DFT results

Within r2SCAN meta-GGA, Cu6GeMoS8 in P6_3mc (absolute temperature 600 K) is found to have a Λ_median of heat-carrying phonons of 59 nm, a median speed of heat-carrying phonons of 2.2 km/s and a median heat-carrier lifetime of 26 ps.
CdGa4Sb4Se in R3m (at 300 K) was studied in r2SCAN+rVV10, where its Λ_median of heat-carrying phonons equals 110 nm, its median speed of heat-carrying phonons equals 2.0 km/s and its median heat-carrier lifetime equals 58 ps.